{"formula": "CaCu2Ga2", "sg": "No. 139", "xc": "r²SCAN", "net magnetic moment [μB/atom]": 0.00}
{"formula": "Br6Cs2MgSr", "sg": "No. 164", "xc": "r2SCAN+rVV10", "net magnetic moment [μB/atom]": 0.00}
{"formula": "Cu2P2Th", "sg": "No. 164", "xc": "DFT-LDA", "net magnetic moment [μB/atom]": 0.00}
{"formula": "B2Ni2ReZr", "sg": "No. 65", "xc": "r²SCAN", "net magnetic moment [μB/atom]": 0.00}
{"formula": "Br4Cr2FeInO4", "case": "two-dimensional structure, using the InCr2FeO4Cl4 cell parameters", "xc": "HSE", "net magnetic moment [μB/atom]": 0.92}
{"formula": "CaAu3", "sg": "Pm-3m", "xc": "GGA-PBE", "net magnetic moment [μB/atom]": 0.00}
{"formula": "CsAu(IO3)4", "sg": "C2", "xc": "r²SCAN", "net magnetic moment [μB/atom]": 0.00}
{"formula": "BiInS3", "sg": "R3m", "xc": "optB86b-vdW", "net magnetic moment [μB/atom]": 0.00}
{"formula": "AgAuLu2O4", "sg": "No. 10", "xc": "r²SCAN", "net magnetic moment [μB/atom]": 0.00}
{"formula": "AsNbSi", "sg": "No. 129", "xc": "r2SCAN+rVV10", "net magnetic moment [μB/atom]": 0.00}
{"formula": "B2CaNi2Ru", "sg": "No. 191", "xc": "r²SCAN", "net magnetic moment [μB/atom]": 0.00}
{"formula": "La2Al2Si3", "sg": "R-3m", "xc": "r²SCAN", "net magnetic moment [μB/atom]": 0.00}
{"formula": "K2Se3Zr", "sg": "No. 12", "xc": "r²SCAN", "net magnetic moment [μB/atom]": 0.00}
{"formula": "BaCs2HgSb2", "sg": "No. 26", "xc": "r2SCAN+rVV10", "net magnetic moment [μB/atom]": 0.00}
{"formula": "CeNb3O9", "sg": "Ima2", "xc": "r²SCAN", "net magnetic moment [μB/atom]": 0.00}
{"formula": "As2Ba3O2Zn2", "sg": "No. 166", "xc": "r²SCAN", "net magnetic moment [μB/atom]": 0.00}